Calculated properties

Within MS2, CuAu-type CuInS2 (+1% uniaxial strain along [110]) is found to have a strain-induced change in total energy of 0.234 meV per atom and a σ_uniaxial (tensile > 0) of 0.416 GPa.
Within PBEsol, keatite (SiO2) (space group P43212) (-0.75% uniaxial strain along [001]) is found to have a strain-induced change in total energy of 0.096 meV per atom and a σ_uniaxial (tensile > 0) of -0.103 GPa.